Simulation summary

1. monoclinic CoAsO$_4$ (space group C2/m, no. 12): HSE06+D3 avg. interlayer spacing 4.619 Å